Simulation summary

When amorphous C90B5N5 at 3.092 g/cm³ is calculated with r²SCAN+rVV10 (remark: a learned potential made the glass; this method failed its lab check; its conductivities tend to be low), the Allen–Feldman thermal conductivity κ$_{AF}$ at 300 K is 2.22 W m⁻¹ K⁻¹ and the thermal diffusivity at 300 K is 1.08 mm²/s. We ran r²SCAN+rVV10 on a-(TiO$_2$)$_{0.844}$(Bi$_2$O$_3$)$_{0.156}$ (remark: a learned potential made the glass; this method failed its lab check; its conductivities tend to be low) and found that its Allen–Feldman thermal conductivity κ$_{AF}$ at 300 K is 0.906 W m⁻¹ K⁻¹ and its thermal diffusivity at 300 K is 0.369 mm²/s. We ran r²SCAN+rVV10 on a-Ge$_8$Te$_{42}$Se$_{50}$ (at.%) (remark: a learned potential made the glass; this method failed its lab check; its conductivities tend to be low) and found that its Allen–Feldman thermal conductivity κ$_{AF}$ at 300 K is 0.135 W m⁻¹ K⁻¹ and its thermal diffusivity at 300 K is 0.111 mm²/s. When amorphous Si61Ca39 oxynitride with 45% N is calculated with r²SCAN+rVV10 (remark: a learned potential made the glass; this method failed its lab check; its conductivities tend to be low), the Allen–Feldman thermal conductivity κ$_{AF}$ at 300 K is 0.937 W m⁻¹ K⁻¹ and the thermal diffusivity at 300 K is 0.456 mm²/s. We ran r²SCAN+rVV10 on amorphous Ge23Sb23Se54 (remark: a learned potential made the glass; this method failed its lab check; its conductivities tend to be low) and found that its Allen–Feldman thermal conductivity κ$_{AF}$ at 300 K is 0.160 W m⁻¹ K⁻¹ and its thermal diffusivity at 300 K is 0.118 mm²/s. We ran r²SCAN+rVV10 on amorphous Sn73Ga21Zr6 oxide (remark: a learned potential made the glass; this method failed its lab check; its conductivities tend to be low) and found that its Allen–Feldman thermal conductivity κ$_{AF}$ at 300 K is 0.874 W m⁻¹ K⁻¹ and its thermal diffusivity at 300 K is 0.347 mm²/s. When amorphous Ga27Ge5Se68 is calculated with r²SCAN+rVV10 (remark: a learned potential made the glass; this method failed its lab check; its conductivities tend to be low), the Allen–Feldman thermal conductivity κ$_{AF}$ at 300 K is 0.170 W m⁻¹ K⁻¹ and the thermal diffusivity at 300 K is 0.120 mm²/s. We ran r²SCAN+rVV10 on a-(HfO$_2$)$_{0.72}$(SiO$_2$)$_{0.222}$(La$_2$O$_3$)$_{0.058}$ (remark: a learned potential made the glass; this method failed its lab check; its conductivities tend to be low) and found that its Allen–Feldman thermal conductivity κ$_{AF}$ at 300 K is 0.723 W m⁻¹ K⁻¹ and its thermal diffusivity at 300 K is 0.311 mm²/s. When a-Ge$_{40}$Te$_{37}$Se$_{23}$ (at.%) is calculated with r²SCAN+rVV10 (remark: a learned potential made the glass; this method failed its lab check; its conductivities tend to be low), the Allen–Feldman thermal conductivity κ$_{AF}$ at 300 K is 0.151 W m⁻¹ K⁻¹ and the thermal diffusivity at 300 K is 0.117 mm²/s. We ran r²SCAN+rVV10 on a-(HfO$_2$)$_{0.5}$(MgO)$_{0.28}$(ZrO$_2$)$_{0.22}$ (remark: a learned potential made the glass; this method failed its lab check; its conductivities tend to be low) and found that its Allen–Feldman thermal conductivity κ$_{AF}$ at 300 K is 0.883 W m⁻¹ K⁻¹ and its thermal diffusivity at 300 K is 0.344 mm²/s. When a-(Ta$_2$O$_5$)$_{0.75}$(Al$_2$O$_3$)$_{0.25}$ is calculated with r²SCAN+rVV10 (remark: a learned potential made the glass; this method failed its lab check; its conductivities tend to be low), the Allen–Feldman thermal conductivity κ$_{AF}$ at 300 K is 0.681 W m⁻¹ K⁻¹ and the thermal diffusivity at 300 K is 0.310 mm²/s. We ran r²SCAN+rVV10 on a-As$_{19}$Te$_8$S$_{73}$ (at.%) (remark: a learned potential made the glass; this method failed its lab check; its conductivities tend to be low) and found that its Allen–Feldman thermal conductivity κ$_{AF}$ at 300 K is 0.157 W m⁻¹ K⁻¹ and its thermal diffusivity at 300 K is 0.116 mm²/s. When a-Ge$_{23}$Te$_{44}$Se$_{33}$ (at.%) is calculated with r²SCAN+rVV10 (remark: a learned potential made the glass; this method failed its lab check; its conductivities tend to be low), the Allen–Feldman thermal conductivity κ$_{AF}$ at 300 K is 0.125 W m⁻¹ K⁻¹ and the thermal diffusivity at 300 K is 0.105 mm²/s. We ran r²SCAN+rVV10 on a-Ag$_{15}$Si$_{21}$Te$_{56}$Se$_8$ (at.%) (remark: a learned potential made the glass; this method failed its lab check; its conductivities tend to be low) and found that its Allen–Feldman thermal conductivity κ$_{AF}$ at 300 K is 0.145 W m⁻¹ K⁻¹ and its thermal diffusivity at 300 K is 0.113 mm²/s. We ran r²SCAN+rVV10 on a-(Nb$_2$O$_5$)$_{0.408}$(SiO$_2$)$_{0.592}$ (remark: a learned potential made the glass; the cells have voids; this method failed its lab check; its conductivities tend to be low) and found that its Allen–Feldman thermal conductivity κ$_{AF}$ at 300 K is 0.693 W m⁻¹ K⁻¹ and its thermal diffusivity at 300 K is 0.378 mm²/s. We ran r²SCAN+rVV10 on a-(Ga$_2$O$_3$)$_{0.326}$(SnO$_2$)$_{0.394}$(In$_2$O$_3$)$_{0.189}$(WO$_3$)$_{0.091}$ (remark: a learned potential made the glass; this method failed its lab check; its conductivities tend to be low) and found that its Allen–Feldman thermal conductivity κ$_{AF}$ at 300 K is 0.772 W m⁻¹ K⁻¹ and its thermal diffusivity at 300 K is 0.314 mm²/s.